- SrNi$_{12}$B$_{6}$ (space group R$\bar{3}$m): DFT (r2SCAN) pressure shift rate of the highest-frequency vibrational mode 5.3 cm-1/GPa, Grüneisen parameter of the highest-frequency mode 1.58, lowest mode Grüneisen parameter γ$_{i}$, excluding modes below 50 cm-1 0.2, bulk modulus B 186 GPa
- rutile molybdenum(IV) oxide: r2SCAN+U pressure shift rate of the highest-frequency vibrational mode 5.8 cm-1/GPa, Grüneisen parameter of the highest-frequency mode 2.43, lowest mode Grüneisen parameter γ$_{i}$, excluding modes below 50 cm-1 -4.6, bulk modulus B 242 GPa
- Ag$_{2}$MgSiS$_{4}$ (space group I$\bar{4}$2m): DFT (r2SCAN) pressure shift rate of the highest-frequency vibrational mode 7.4 cm-1/GPa, Grüneisen parameter of the highest-frequency mode 0.94, lowest mode Grüneisen parameter γ$_{i}$, excluding modes below 50 cm-1 -1.3, bulk modulus B 64 GPa
- ErTc$_{2}$ (space group P6$_{3}$/mmc): DFT (r2SCAN) (remark: In frozen waves, with the same functional and other k-points, the mode nearest to the one at 44 cm⁻¹ lies at 57, so that frequency is doubtful) pressure shift rate of the highest-frequency vibrational mode 3.8 cm-1/GPa, Grüneisen parameter of the highest-frequency mode 2.62, lowest mode Grüneisen parameter γ$_{i}$, excluding modes below 50 cm-1 -0.1, bulk modulus B 183 GPa
- CoV$_{2}$S$_{4}$ (space group C2/m): DFT (r2SCAN) pressure shift rate of the highest-frequency vibrational mode 2.8 cm-1/GPa, Grüneisen parameter of the highest-frequency mode 0.57, lowest mode Grüneisen parameter γ$_{i}$, excluding modes below 50 cm-1 0.57, bulk modulus B 80 GPa
- SrSc$_{2}$Si$_{3}$O$_{10}$ (space group P2$_{1}$/m): DFT (r2SCAN) pressure shift rate of the highest-frequency vibrational mode 3.6 cm-1/GPa, Grüneisen parameter of the highest-frequency mode 0.39, lowest mode Grüneisen parameter γ$_{i}$, excluding modes below 50 cm-1 -1.4, bulk modulus B 116 GPa
- osmium ditelluride (space group Pa$\bar{3}$): DFT (r2SCAN) pressure shift rate of the highest-frequency vibrational mode 2.2 cm-1/GPa, Grüneisen parameter of the highest-frequency mode 1.50, lowest mode Grüneisen parameter γ$_{i}$, excluding modes below 50 cm-1 0.8, bulk modulus B 139 GPa
- Nb10Ga6C (space group P-31m): DFT (r2SCAN) pressure shift rate of the highest-frequency vibrational mode 3.2 cm-1/GPa, Grüneisen parameter of the highest-frequency mode 1.09, lowest mode Grüneisen parameter γ$_{i}$, excluding modes below 50 cm-1 0.97, bulk modulus B 180 GPa
- MgZn3Te4 (space group I-42m): r2SCAN+rVV10 pressure shift rate of the highest-frequency vibrational mode 8.4 cm-1/GPa, Grüneisen parameter of the highest-frequency mode 1.53, lowest mode Grüneisen parameter γ$_{i}$, excluding modes below 50 cm-1 -1.9, bulk modulus B 48 GPa